Simulation summary

## Mo₄Nb₅ [I4/mmm]
DFT (r2SCAN) results
λ at the reflectance dip: 550 nm
R at the reflectance dip: 58 %

## LaMgZn₄ [P6/mmm]
DFT (r2SCAN) results
remark: metallic, and in good metals electrons carry most of the heat
bulk modulus divided by modulus of rigidity: 1.60
longitudinal elastic wave velocity (vl): 4.57 km s⁻¹
vt: 2.67 km s⁻¹
vm: 2.96 km s⁻¹
Debye temperature θD: 326 K
minimum lattice thermal conductivity κ_min: 0.75 W/(m·K)

## lithium tantalate [Pnma], mobile holes (h⁺)
r2SCAN with spin–orbit coupling results
S (900 K, doping 1e+18 cm⁻³): 835 μV K⁻¹
S (900 K, doping 1e+19 cm⁻³): 637 μV K⁻¹
S (900 K, doping 1e+20 cm⁻³): 439 μV K⁻¹
S (900 K, doping 1e+21 cm⁻³): 243 μV K⁻¹

## PtRh₂Ta [P4/mmm]
DFT (r2SCAN) results
electronic density of states N(EF) with SO coupling: 0.68 per eV per atom
cohesive energy per atom with spin-orbit coupling (SOC): 6.51 eV/atom

## Mg₃Sr₄Zn₂ [C2/m]
DFT (r2SCAN) results
real permittivity ε′ at 633 nm: -11
absorptive part ε2 of the complex permittivity for 633 nm light: 9.2

## La₄₀O₆₀ glass, N interstitial defect (Nᵢ), site-averaged, EF at the VBM, chemical potential referenced to molecular N₂
DFT (r2SCAN) results
remark: the same calculation in HSE06 failed its lab check; a learned potential made the glass
formation energy of the defect with charge +1: 1.31 eV
formation energy of the defect with charge 0: 2.57 eV
formation energy of the defect with charge -1: 4.10 eV
formation energy of the defect with charge -2: 6.42 eV
formation energy of the defect with charge -3: 8.10 eV

## CaMnBeP2 [P4/nmm]
DFT (r2SCAN) results
maximum local magnetic moment: 3.41 μ_B
saturation magnetization: 0.00 T
lowest energy among non-FM spin configurations, referenced to FM: -270 meV per magnetic atom

## Y3Co2Ge4 [C2/m]
DFT (r2SCAN) results
V/N: 18.8 Å³ per atom

## 52.2TiO₂–14.3Ta₂O₅–23.6ZrO₂–9.9Al₂O₃ glass (mol%)
DFT (r2SCAN) results
remark: a learned potential made the glass
static dielectric constant: 20.446

## (011)-oriented Na₂CrO₄·4H₂O surface [P2₁/c], top layer H, then half a plane of O, half a plane of O, H, NaH₂ and OH₂, from the bulk band edges
hybrid DFT (HSE06) results
surface ionisation energy: 8.02 eV

## MoRh₆V [P4/mmm]
DFT (r2SCAN) results
smallest rhodium–rhodium separation d_min: 2.67 angstrom
shortest V–Rh bond length: 2.68 angstrom
shortest Mo–Rh bond length: 2.69 angstrom

## cadmium telluromolybdate [P4̄2₁m], Cd antisite on the Te site (Cd_Te)
r2SCAN+rVV10 with HSE06 band edges results
E(2+/+) - E_VBM: 0.75 eV
E_CBM - E(2+/+): 3.57 eV
E(+/0) - E_VBM: 1.53 eV
E_CBM - E(+/0): 2.79 eV
E(0/2-) - E_VBM: 1.72 eV
E_CBM - E(0/2-): 2.60 eV